[HSE06 + SOC] MgTi2O5 (No. 15), p-type conduction: absolute Seebeck coefficient S(T = 900 K) at doping level N = 1e+18 cm⁻³ = 832 uV/K, absolute Seebeck coefficient S(T = 900 K) at doping level N = 1e+19 cm⁻³ = 634 uV/K, absolute Seebeck coefficient S(T = 900 K) at doping level N = 1e+20 cm⁻³ = 436 uV/K, absolute Seebeck coefficient S(T = 900 K) at doping level N = 1e+21 cm⁻³ = 240 uV/K